DFT results

* ordered K1.5Na0.5TlCl3 (C2/m): r2SCAN+rVV10 electron effective mass along a direction 3° from [100] 0.54 m0, electron effective mass along the b axis 0.55 m0, electron effective mass in a direction tilted 3 degrees from the perpendicular to the ab plane 1.1 m0